Calculated properties

Formula & Symmetry & Theory & Ni orbital moment for magnetization along the c axis [Bohr magnetons] \\
\hline
V$_4$NiAuC$_2$ & P-6m2 & r2SCAN + SOC & 0.015 \\